crystal & space group & theory & theoretical energy band gap [eV] \\
\hline
ZnZr2Mg2 & I4/mmm, tetragonal & r2SCAN+rVV10 & 0.00 \\
VMnFr2S4 & C2/c, monoclinic & r2SCAN+rVV10 & 0.52 \\